Q: What does r²SCAN give for BiTa7O19 in P6322, No. 182?
A: The maximum Pockels coefficient r_max is 1.12 pm/V, the maximum n³r is 14.5 pm/V and the max. EO figure of merit n³r/εr (εr parallel to the field) is 0.34 pm/V.

Q: What does r²SCAN+rVV10 shifted to the HSE06 gap give for C7H4AgNO2S2 in P21/c, No. 14?
A: The theoretical offset of the absorption onset above the band gap is 0.04 eV, the energy at which direct absorption first reaches 10 per micrometre is 2.91 eV, the direct-transition absorption coefficient α(589 nm) is 0.00 per μm and the limiting efficiency of a 0.5-micrometre-thick solar cell based on the direct absorption spectrum is 9.7 %.

Task: estimate the r²SCAN result for Sc2NiPtAs2 in Pm, No. 6.
Answer: ΔHf -1.15 eV per atom

Q: What does r²SCAN with HSE06 band edges give for a missing O atom (v(O)) in La2Zn2O5 in Pnma, No. 62 (8d site (0.21, 0.52, 0.29)) (remark: further charges may be stable)?
A: The ZPL for capture of a valence-band hole (initial charge state 0) is 2.08 eV, the relaxation energy E_rel (hole capture, initial charge 0) is 1.57 eV, the mean phonon energy Eph for capture of a hole by the 0 charge state is 22 meV, the HR factor S, lower limit (h⁺ capture, charge state 0) is 70.9 and the crossing-point barrier for nonradiative multiphonon hole capture by the center in charge state 0 is 0.04 eV.